Calculated properties

- tetragonal CuLaOSe (space group #129): SevenNet-l3i5+D3(BJ) (machine-learned potential) conventional cell volume (8 atoms) 140.1 Å³